Calculations on Sc₂Nb₂C₃ (space group C2/m) with r²SCAN yield a ρλ product along the least favorable axis of 28.9 ×10⁻¹⁶ Ω m².

Calculations on Ni₅Pd₂Pt₂ (space group C2/m) with r²SCAN yield a ρλ product along the least favorable axis of 9.53 ×10⁻¹⁶ Ω m² and a charge-current spin polarization Pj of 42 %.

Calculations on Y₃Ru₂Si₃ (space group Cmcm) with r²SCAN yield a ρλ product along the least favorable axis of 46.4 ×10⁻¹⁶ Ω m².

Calculations on CaCu3Al5 (space group Cmcm) with r²SCAN yield a ρλ product along the least favorable axis of 23.7 ×10⁻¹⁶ Ω m².

With r²SCAN, we obtain for Nb₅Al₃B (space group P6₃/mcm) a ρλ product along the least favorable axis of 24.5 ×10⁻¹⁶ Ω m².

Calculations on Y₂Ga₂Ge (space group C2/m) with r²SCAN yield a ρλ product along the least favorable axis of 28.5 ×10⁻¹⁶ Ω m².

Calculations on NaAuIn2 (space group Cmcm) with r²SCAN yield a ρλ product along the least favorable axis of 26.7 ×10⁻¹⁶ Ω m².

With r²SCAN, we obtain for Hf2AgGa3 (space group Cm) a ρλ product along the least favorable axis of 27.3 ×10⁻¹⁶ Ω m².

Calculations on Zr₆B₂CS₃ (space group C2/m) with r²SCAN yield a ρλ product along the least favorable axis of 44.6 ×10⁻¹⁶ Ω m².

With r²SCAN, we obtain for VRh₃Al₂ (space group P4/mmm) a ρλ product along the least favorable axis of 23.3 ×10⁻¹⁶ Ω m².

With r²SCAN, we obtain for TiTaNiPt (space group P4mm) a ρλ product along the least favorable axis of 21.6 ×10⁻¹⁶ Ω m².

With r²SCAN, we obtain for TaNb₂Au (space group P4mm) a ρλ product along the least favorable axis of 9.84 ×10⁻¹⁶ Ω m².

With r²SCAN, we obtain for Sr5Ge5Si2 (space group C2/m) a ρλ product along the least favorable axis of 119 ×10⁻¹⁶ Ω m².

With r²SCAN, we obtain for Hf₂RuGa₃ (space group P6₃/mmc) a ρλ product along the least favorable axis of 28.3 ×10⁻¹⁶ Ω m² and a charge-current spin polarization Pj of 20 %.

With r²SCAN, we obtain for Sr₃Pd₇Al₂ (space group R3̄m) a ρλ product along the least favorable axis of 29.1 ×10⁻¹⁶ Ω m².

Calculations on AgNbSe₂ (space group P6₃/mmc) with r²SCAN yield a ρλ product along the least favorable axis of 126 ×10⁻¹⁶ Ω m².

Calculations on HfVB₄ (space group Immm) with r²SCAN yield a ρλ product along the least favorable axis of 13.8 ×10⁻¹⁶ Ω m² and a charge-current spin polarization Pj of 0.0 %.

Calculations on Ba5Ag (space group C2/m) with r²SCAN yield a ρλ product along the least favorable axis of 181 ×10⁻¹⁶ Ω m².

With r²SCAN, we obtain for ZrRhP (space group P21/m) a ρλ product along the least favorable axis of 61.5 ×10⁻¹⁶ Ω m².

With r²SCAN, we obtain for CePt₂B (space group P6₂22) a ρλ product along the least favorable axis of 45.5 ×10⁻¹⁶ Ω m² and a charge-current spin polarization Pj of -24 %.

With r²SCAN, we obtain for Ca₂RhGa₆ (space group C2/m) a ρλ product along the least favorable axis of 29.9 ×10⁻¹⁶ Ω m².

With r²SCAN, we obtain for ZrRh₂IrB (space group P4/mmm) a ρλ product along the least favorable axis of 524 ×10⁻¹⁶ Ω m².

Calculations on HfZr2Ni4Si4 (space group Immm) with r²SCAN yield a ρλ product along the least favorable axis of 76.6 ×10⁻¹⁶ Ω m².

Calculations on Ca2Pd6SiP (space group Pmmn) with r²SCAN yield a ρλ product along the least favorable axis of 32.0 ×10⁻¹⁶ Ω m².

With r²SCAN, we obtain for TiTaP (space group Pnma) a ρλ product along the least favorable axis of 23.2 ×10⁻¹⁶ Ω m².

With r²SCAN, we obtain for Rb₈Au₂HgO (space group P1̄) a ρλ product along the least favorable axis of 124 ×10⁻¹⁶ Ω m².

Calculations on NbSbTe₄ (space group Cmc2₁) with r2SCAN+rVV10 yield a ρλ product along the least favorable axis of 187 ×10⁻¹⁶ Ω m².

With r²SCAN, we obtain for Sc₃Ni₄B₄C₃ (space group I4/mmm) a ρλ product along the least favorable axis of 34.6 ×10⁻¹⁶ Ω m².

Calculations on CsPdH₂ (space group Cmcm) with r²SCAN yield a ρλ product along the least favorable axis of 524 ×10⁻¹⁶ Ω m².

With r²SCAN, we obtain for Ca₃W₃N₅ (space group P1̄) a ρλ product along the least favorable axis of 178 ×10⁻¹⁶ Ω m².

Calculations on epsilon-Au₃In with r²SCAN yield a ρλ product along the least favorable axis of 10.9 ×10⁻¹⁶ Ω m².

With r2SCAN+rVV10, we obtain for YZrSe₃ (space group C2) a ρλ product along the least favorable axis of 49.1 ×10⁻¹⁶ Ω m².